Q: What does r²SCAN give for La3Zn3Ge2 (Cmcm)?
A: The hull distance is 56 meV atom⁻¹, the cohesion energy is 3.65 eV per atom, the total density of states (TDOS) at EF is 0.59 per eV per atom, the γ_band is 11.20 mJ/(mol K²) and the mass per unit volume is 6.38 g/cm3.

Q: What does r²SCAN give for hexagonal BaFeO3?
A: The hull distance is 23 meV atom⁻¹, the cohesion energy is 5.28 eV per atom, the total density of states (TDOS) at EF is 0.22 per eV per atom, the γ_band is 2.55 mJ/(mol K²) and the mass per unit volume is 6.42 g/cm3.
When BaFeO3 (perovskite type) is measured, the density is 6.303 g/cm³ (X-ray cell volume).

Task: estimate the r2SCAN+rVV10 result for La3Sb (Pm-3m).
Answer: hull distance 73 meV atom⁻¹, cohesion energy 4.62 eV per atom, total density of states (TDOS) at EF 1.11 per eV per atom, γ_band 10.48 mJ/(mol K²), mass per unit volume 7.28 g/cm3 and ΔHf (incl. SOC) -0.743 eV per atom

Task: estimate the r2SCAN+rVV10 result for In3Te2Se (I4/mmm).
Answer: hull distance 76 meV atom⁻¹, cohesion energy 3.04 eV per atom, total density of states (TDOS) at EF 0.47 per eV per atom, γ_band 6.60 mJ/(mol K²), mass per unit volume 6.68 g/cm3 and ΔHf (incl. SOC) -0.429 eV per atom

Q: What does r²SCAN give for Ag4In2Ga (P3m1)?
A: The hull distance is 82 meV atom⁻¹, the cohesion energy is 2.70 eV per atom, the total density of states (TDOS) at EF is 0.31 per eV per atom, the γ_band is 5.11 mJ/(mol K²) and the mass per unit volume is 9.08 g/cm3.

Q: What does r²SCAN give for Nb9W (P21/m)?
A: The hull distance is 7 meV atom⁻¹, the cohesion energy is 6.59 eV per atom, the total density of states (TDOS) at EF is 1.26 per eV per atom, the γ_band is 29.6 mJ/(mol K²), the mass per unit volume is 9.53 g/cm3 and the ΔHf (incl. SOC) is -0.001 eV per atom.

Q: What does r²SCAN give for RhGeSb (P21/c)?
A: The hull distance is 89 meV atom⁻¹, the cohesion energy is 4.31 eV per atom, the total density of states (TDOS) at EF is 0.47 per eV per atom, the γ_band is 3.30 mJ/(mol K²), the mass per unit volume is 8.26 g/cm3 and the ΔHf (incl. SOC) is -0.354 eV per atom.

Q: What does r²SCAN give for ordered Ba0.5Sr0.25Ca0.25 (Pmmm)?
A: The hull distance is 30 meV atom⁻¹, the cohesion energy is 1.97 eV per atom, the total density of states (TDOS) at EF is 0.72 per eV per atom, the γ_band is 1.70 mJ/(mol K²) and the mass per unit volume is 2.89 g/cm3.